DFT results

YMg₃Ga₂ in P6/mmm by DFT (r2SCAN) => ρ_0λ 12.6 10⁻¹⁶ Ω m², best-axis ρλ product 11.9 10⁻¹⁶ Ω m², worst-axis ρλ product 14.1 10⁻¹⁶ Ω m², spin polarization P of the electric current (P < 0 for minority spin) 0.00 %
CdZnSe2 in R3m by r2SCAN+rVV10 and r2SCAN (remark: signs depend on the cell's orientation) => piezoelectric polarisation per unit strain, e15 -0.10 C/m2, piezoelectric polarisation per unit strain, e22 -0.09 C/m2, piezoelectric polarisation per unit strain, e31 -0.08 C/m2, piezoelectric polarisation per unit strain, e33 0.14 C/m2
LaAuPb in P6₃mc by DFT-PBEsol => formation energy from the elements -0.73 eV/atom
La₆BiSb₃Te₂ in C2/m by r2SCAN+rVV10 => electric field gradient V_zz at Bi 3.51 ×10²¹ V/m², electric field gradient asymmetry η at the bismuth nucleus 0.41, Bi quadrupolar coupling constant C_Q (absolute value) 35.8 MHz, Bi NQR frequency ν_NQR (highest line) 5.89 MHz, electric field gradient V_zz at Te 1.12 ×10²¹ V/m², electric field gradient asymmetry η at the tellurium nucleus 0.78
CuZnF₆ in P3̄1c by DFT (r2SCAN) => logarithmic volume derivative of the magnetic moment -0.46, hydrostatic bulk modulus 52.9 GPa
Rb₃NaEr₂(IO₃)F₉ in R3m by DFT (r2SCAN) => formation energy from the elements -3.06 eV/atom
Mn3Pd in P-4m2 by DFT-PBEsol => magnetic moment 0.00 Bohr magnetons per atom
film of zinc(0001) on Si-terminated titanium silicon carbide (0001) by r2SCAN+rVV10 => interfacial cleavage energy 1.90 J m⁻², Young–Dupré contact angle 0 degrees, separation between the metal and substrate slabs 2.18 Å
V2FeC2 in Cmc21 by DFT-PBEsol => atomic volume 9.2 Å³ per atom
Pt4Cu in I4/m by DFT (r2SCAN) => 16 component of the elastic stiffness tensor in Voigt notation -10.8 GPa
C₆H₁₀Br₄FeN₂ in P2₁/m by r2SCAN+rVV10 => electron occupation of the 2p subshell per carbon atom 2.6, centroid of the occupied C 2p PDOS (E_VBM = 0) -6.62 eV, electron occupation of the 4p subshell per bromine atom 5.5, centroid of the occupied Br 4p PDOS (E_VBM = 0) -3.02 eV
In2Te3 in Imm2 by DFT (LDA) (remark: doubtful: it includes the strain energy of another functional's geometry) => ΔE relative to F4̄3m -32.75 meV per atom
YMnInTe₃ in Cmcm by r2SCAN+rVV10 => magnetic moment 0.00 Bohr magnetons per atom
Ca₄NiCo₃Si₈O₂₄ in P1 by r2SCAN+U => bulk elastic modulus 120 GPa
Sc₄C₃ in I4̄3d, cobalt substitutional on scandium by r2SCAN with HSE06 band edges (remark: further charges may be stable) => number of unpaired electrons (q = 0) 4, number of unpaired electrons (q = -1) 3, number of unpaired electrons (q = -2) 2
La₄Pd₃Au₅ in Pm by DFT (r2SCAN) => shear modulus G 20.4 GPa, Young modulus 56.7 GPa, Poisson ratio 0.39, density 11.2 g/cc, hydrostatic bulk modulus 84.0 GPa, universal anisotropy index A^U 1.3
LiYPdGe in F4̄3m by DFT (r2SCAN) => Li–Y nearest-neighbor distance 2.81 Å, Pd–Ge nearest-neighbor distance 2.81 Å, Y–Pd nearest-neighbor distance 2.81 Å
alpha-quartz SiO2 in P3221, C on Si's site next to a vacancy of O by hybrid DFT (HSE06) (remark: C_Si–v_O(+2) may not be converged) => binding energy of the complex (Fermi energy at the valence band edge, positive = bound) 2.45 eV
Au₄GaSn₂Sb in P2/m by DFT (r2SCAN) => D(E_F) with spin-orbit interaction 0.44 per eV per atom
TiAuGa in F-43m, -3.6% biaxial strain in the (001) plane by MS2 => atomic volume 17.9 Å³ per atom
Cs₂EuI₂Cl₂ in I4/mmm by r2SCAN+rVV10 => electric field gradient V_zz at Cs 0.177 ×10²¹ V/m², electric field gradient asymmetry η at the cesium nucleus 0.00, Cs quadrupolar coupling constant C_Q (absolute value) 0.015 MHz, Cs NQR frequency ν_NQR (highest line) 0.003 MHz, electric field gradient V_zz at Eu 5.68 ×10²¹ V/m², electric field gradient asymmetry η at the europium nucleus 0.00
PtScF₆ in P1̄ by DFT (r2SCAN) => T_MF 18 K, Weiss temperature -19 K
Ca3P2 in C2/m by r2SCAN+rVV10 => calcium phonon band centre 175 cm-1, phosphorus phonon band centre 219 cm-1
Ca₅AgZn₄ in P4/mmm by DFT (r2SCAN) => unscreened free-carrier plasma energy ħω_p 5.77 eV, minimum unscreened ħω_p over polarizations 5.53 eV, lowest-energy plasmon 7.21 eV, localized surface plasmon resonance quality factor −ε_1/ε_2 at 633 nm 0.68, absorptance averaged over the solar spectrum in the opaque limit 29 %, VLT (10 nm film) 46 %
Hf₄PtPd in P4/mmm, under biaxial strain of -1.5% in the (001) plane by MACE-MPA-0 (machine-learned potential) => ΔE vs. the undeformed cell 3.572 meV per atom, average in-plane stress (tensile positive) -1.809 GPa
Ba3SrMg2Si4O14 in Cm, at 300 K by DFT (r2SCAN) => κ_L,a 3.1 W/(m·K), lattice thermal conductivity along the b axis 3.0 W/(m·K), LTC along the c-axis 2.1 W/(m·K)
Zr₄PtCu₃ in Pmm2 by DFT (r2SCAN) => d_NN(Cu–Cu) 2.60 Å, Pt–Cu nearest-neighbor distance 2.68 Å, Zr–Cu nearest-neighbor distance 2.76 Å, Zr–Pt nearest-neighbor distance 2.76 Å
SnV4O12 in C2 by DFT (r2SCAN) => shear modulus G 23.1 GPa, Young modulus 59.2 GPa, Poisson ratio 0.28, density 3.41 g/cc, hydrostatic bulk modulus 44.2 GPa, universal anisotropy index A^U 0.99
BaSn₂Sb₂ in R3̄m by r2SCAN+rVV10 => R at λ = 450 nm 49 %, R at λ = 550 nm 45 %, R at λ = 633 nm 45 %, R at λ = 650 nm 43 %
CaSe₃O₈ in C2/c, temperature: 300 by HSE06+D3 => highest principal lattice thermal conductivity at 300 K from the Peierls–Boltzmann equation with the HSE06 hybrid functional 5.58 W/(m·K), HSE06-BTE average κ_lat at 300 K with no isotope scattering 3.65 W/(m·K), relative weight of the four-phonon channel in the scattering of phonons that carry heat, from HSE06-based Boltzmann transport at 300 K 4.9 %, thermal-conductivity-weighted median phonon mean free path at 300 K from HSE06 BTE calculations 21.1 nm, lattice thermal conductivity along the a axis at 300 K from the Boltzmann transport equation with HSE06 2.76 W/(m·K), lattice thermal conductivity κ_b at 300 K from HSE06 BTE calculations 2.79 W/(m·K)
Rh₄Hg₂Zn₃H in I4/mmm by DFT-PBEsol => magnetic moment 0.00 Bohr magnetons per atom
CdNi₂TeO₆ in R3 by hybrid DFT (HSE06) => largest sphere-integrated Ni moment magnitude 1.71 μB